hexagonal K2SiF6 by DFT (r2SCAN) -> volume of the unit cell 247.9 Å³, number of atoms in the cell 18
fergusonite YNbO4 by DFT (PBE) -> volume of the unit cell (24 atoms) 302.2 Å³
Ti3Mo3B4 [Amm2] by DFT (r2SCAN) -> volume of the unit cell (Z = 2) 226.0 Å³, volume per atom 11.30 Å³
NiCoO2 [R-3m] by DFT (PBEsol) -> volume of the unit cell (hexagonal axes, 12 atoms) 111.7 Å³
Sc6TeO12 [R-3] by DFT (r2SCAN) -> volume of the unit cell (hexagonal axes, Z = 3) 646.4 Å³, volume per atom 11.34 Å³
Pb3SnSe4 [P4/mmm] by r2SCAN+SOC -> volume of the unit cell (Z = 1) 230.2 Å³, volume per atom 28.78 Å³
alpha-Mg3Bi2 by HSEsol -> volume of the unit cell (5 atoms) 136.1 Å³
RbNa2Bi [Fm-3m] by DFT (LDA) -> volume of the unit cell (Z = 4) 473.8 Å³, volume per atom 29.61 Å³
CdZnSn2GeTe5 [R3m] by r2SCANh -> volume of the unit cell (hexagonal axes, 30 atoms) 945.0 Å³, volume per atom 31.50 Å³
NbNi2Si3 [P-4m2] by r2SCAN+rVV10 -> volume of the unit cell 84.49 Å³, number of atoms in the cell 6
CsKLaBiSe4 [P2/m] by hybrid DFT (HSE06) -> volume of the unit cell 270.4 Å³, number of formula units Z 1
KFeS2 [C2/c] by hybrid DFT (HSE06) -> volume of the unit cell 422.4 Å³, number of atoms in the cell 16
C40 VSi2 [P6422] by BEEF-vdW -> volume of the unit cell 114.1 Å³, number of atoms in the cell 9, volume per atom 12.68 Å³
Ba8Si3GeO16 [Pm] by rigid-ion Morse (force field) -> volume of the unit cell 469.3 Å³, number of formula units Z 1
SrRu2As2 [I4/mmm] by DFT (LDA) -> volume of the unit cell 186.7 Å³, number of formula units Z 2
Cs4Cu3AuTe14Se2 [P1] by r2SCAN+rVV10 -> volume of the unit cell (24 atoms) 829.2 Å³, volume per atom 34.55 Å³